Computed values

Calculations on pabstite (SnBaSi3O9) with r²SCAN yield a cell volume (28 atoms) of 390.6 Å³.